DFT results

CuCdPtO4 (#10)
functional: hybrid DFT (HSE06)
calculated minimum direct band gap: 1.62 eV